Simulation summary

| Formula | Symmetry | Functional | Remark | Unit cell volume (40 atoms) [Å³] | Volume per atom [Å³] |
|---|---|---|---|---|---|
| BaSrIrNiO₆ | F4̄3m | LDA | doubtful: the cell isn't fully relaxed | 476.7 | 11.92 |